[HSE06 hybrid DFT] Cu3Sc2AlSiSe8 (P-4) (remark: doubtful: it includes the strain energy of another functional's geometry): mixing enthalpy with respect to P-4 Cu3Sc3SiSe8 and P-4 Cu3Al3SiSe8 = 2.077 meV atom⁻¹